formula; space group; system; theory; tensile surface stress averaged over directions [N/m]
SnHgCu2Te2S2; C2; (001) surface, outermost layer a half-occupied layer of Hg, subsurface Te; r²SCAN+rVV10; 0.5
Au5Sr; P6/mmm; (10-10) surface, outermost layer a half-occupied layer of Au, subsurface Au; r2SCAN meta-GGA; 1.0